| Crystal | Space group | Theory | Result |
|---|---|---|---|
| InAlN2 | P3m1, no. 156 | CHGNet 0.3.0+D3(BJ) (machine-learned potential) | unit cell volume 51.98 Å³; number of formula units Z 1 |
| Sc4GeO8 | C2/m, no. 12 | r²SCAN | unit cell volume (26 atoms) 310.2 Å³ |
| NbMoMgC | P-3m1, no. 164 | r²SCAN | unit cell volume 121.6 Å³; number of formula units Z 2 |
| NaLiCdO2 | C2/m, no. 12 | r²SCAN | unit cell volume 231.6 Å³; number of formula units Z 4 |
| Mo3Ru2Cu3 | P-4m2, no. 115 | BEEF-vdW | unit cell volume (Z = 1) 113.2 Å³ |
| tetragonal triuranium silicide | - | r2SCAN0 | unit cell volume (Z = 4) 367.8 Å³; volume per atom 22.99 Å³ |
| KCrCl3 | P212121, no. 19 | r2SCAN+U | unit cell volume 494.8 Å³; number of atoms in the cell 20 |
| CaZr2Pt2 | I4/mmm, no. 139 | GGA-PBEsol | unit cell volume (Z = 2) 225.6 Å³ |
| Ta3Be12C10 | Pmm2, no. 25 | r²SCAN | unit cell volume (25 atoms) 196.5 Å³ |
| fcc copper | - | GGA-PBE | unit cell volume 47.58 Å³; number of atoms in the cell 4 |
| HfTiNbB6 | P-6m2, no. 187 | r²SCAN | unit cell volume 82.98 Å³; number of atoms in the cell 9 |
| La2FeCoGe4 | Amm2, no. 38 | r²SCAN | unit cell volume 316.2 Å³; number of atoms in the cell 16 |
| La12Cu5In | Immm, no. 71 | r²SCAN | unit cell volume (Z = 2) 1081 Å³ |
| Hg2Zn5STe6 | R3m, no. 160 | SevenNet-0+D3(BJ) (machine-learned potential) | unit cell volume (hexagonal axes) 1203 Å³; number of formula units Z 3 |
| Zn(IO3)2·2H2O | P-1 | r2SCAN+rVV10 | unit cell volume (30 atoms) 336.9 Å³ |
| AsGaO2S | P4mm, no. 99 | LDA | unit cell volume (5 atoms) 68.70 Å³; volume per atom 13.74 Å³ |
| HfTi6Mn2 | C2/m | r²SCAN | unit cell volume (18 atoms) 287.6 Å³ |
| Sn2Ge3Se6 | C2, no. 5 | WC | unit cell volume (22 atoms) 549.7 Å³; volume per atom 24.98 Å³ |
| Hf2PtH2 | I4/mmm, no. 139 | LDA | unit cell volume 120.2 Å³; number of formula units Z 2 |
| aluminium monotelluride (AlTe) | R3m, no. 160 | HSE06+D3 | unit cell volume (hexagonal axes, Z = 6) 351.8 Å³ |
| Pd3In | Pm-3m, no. 221 | LDA | unit cell volume (Z = 1) 61.04 Å³ |
| MgZnIn | P-62m | revTPSS | unit cell volume 172.8 Å³; number of formula units Z 3 |
| SmCu(CN2)2 | Pbcn, no. 60 | r²SCAN | unit cell volume (32 atoms) 484.2 Å³ |
| Cr3FeSi4 | R3, no. 146 | MACE-MPA-0 (machine-learned potential) | unit cell volume (hexagonal axes) 293.0 Å³; number of formula units Z 3 |